Computed values

When Cu2Y [Imma, no. 74] is calculated with linear response in PBEsol, the electron-phonon coupling λ is 0.38.

When N4TiZr3 [C2/m, no. 12] is calculated with linear response in r²SCAN, the electron-phonon coupling λ is 0.83.

We ran linear response in r²SCAN on B4MgNb [P6/mmm, no. 191] (spin-orbit: if heavy) and found that its electron-phonon coupling λ is 0.57.

When CaN2Nb [R-3m, no. 166] is calculated with linear response in PBEsol, the electron-phonon coupling λ is 1.18.